{"compound": "Y3ScGe2C", "space_group": "Immm", "method": "r2SCAN", "bulk modulus B [GPa]": 86}
{"compound": "monoclinic NaCuSe2", "space_group": "P21/c, monoclinic", "method": "r2SCAN", "E_f [eV atom⁻¹]": -0.5}